{"compound": "Nb₂MnPt₃", "space_group": "Cmmm, orthorhombic", "method": "r²SCAN+SOC", "orbital moments (spins along c, Nb) [μB]": -0.008}
{"compound": "NbCoIr₂", "space_group": "Amm2, orthorhombic", "method": "r²SCAN+SOC", "orbital moments (spins along [0 −0.12 1], Co) [μB]": 0.050, "orbital moments (spins along a, Co) [μB]": 0.046}
{"compound": "CeFeI₆", "space_group": "P3̄1m, trigonal", "method": "r²SCAN+SOC", "orbital moments (spins along [0.03 0 1], Ce) [μB]": -0.086, "orbital moments (spins along [0.03 0 1], Fe) [μB]": 0.070, "orbital moments (spins along [0.03 0 1], I) [μB]": 0.007, "orbital moments (spins along [1 0 −0.03], Ce) [μB]": -0.140, "orbital moments (spins along [1 0 −0.03], Fe) [μB]": 0.088, "orbital moments (spins along [1 0 −0.03], I) [μB]": 0.009}
{"compound": "Zr₃MnRh₂", "space_group": "P4/mmm, tetragonal", "method": "r²SCAN+SOC", "orbital moments (spins along c, Rh) [μB]": 0.001, "orbital moments (spins along a, Rh) [μB]": 0.007}
{"compound": "Hg2TiV2S6", "space_group": "C2/m", "method": "r²SCAN+SOC", "orbital moments (spins along b, V) [μB]": -0.026}
{"compound": "La₃Co₇Pd₂", "space_group": "R3̄m, rhombohedral", "method": "r²SCAN+SOC", "orbital moments (spins along c, Pd) [μB]": 0.004, "orbital moments (spins along a, Pd) [μB]": 0.005}
{"compound": "Ti₆Nb₂Mo", "space_group": "P3̄m1, trigonal", "method": "r²SCAN+SOC", "orbital moments (spins along c, Nb) [μB]": -0.009, "orbital moments (spins along a, Nb) [μB]": -0.009}
{"compound": "V2GaN", "space_group": "P63/mmc", "method": "r²SCAN+SOC", "orbital moments (spins along c, V) [μB]": -0.010}
{"compound": "Li₆CrBr₈", "space_group": "I4/mmm, tetragonal", "method": "r²SCAN+SOC", "orbital moments (spins along c, Cr) [μB]": -0.006}
{"compound": "NiRh₃", "space_group": "Pmmm, orthorhombic", "method": "r²SCAN+SOC", "orbital moments (spins along a, Ni) [μB]": 0.046}
{"compound": "Hf6MnSn2", "space_group": "P-62m", "method": "r²SCAN+SOC", "orbital moments (spins along a, Mn) [μB]": -0.045}
{"compound": "pyrite-type cobalt ditelluride", "method": "r²SCAN+SOC", "orbital moments (spins along a, Co) [μB]": 0.066, "orbital moments (spins along a, Te) [μB]": 0.009}